DFT results

According to hybrid DFT (HSE06), KIrSe2 (space group P-3m1) has an effective mass of electrons of 0.36 m0.
When NaCl (Fm-3m) is measured, the cohesive energy is 153 kcal/mol (six-coordinate structure). According to diffusion Monte Carlo on cohesion (with LDA's fixed nodes), NaCl has a cohesive energy E_coh from diffusion quantum Monte Carlo of 3.34 eV per atom.
According to DFT (r2SCAN), NaSi2O4(OH)·H2O (space group Fdd2, #43) (remark: without LO-TO splitting) has a top zone-centre optical mode of 3663 cm^-1.
According to r2SCAN+rVV10 and r2SCAN, Mg2P2Se6 (space group C2/m) has a vibrational frequency with the highest IR intensity of 216 cm^-1, an IR intensity of the most intense mode of 658 km/mol, a total integrated IR intensity of 2364 km/mol and a highest polar LO phonon frequency of 459 cm^-1.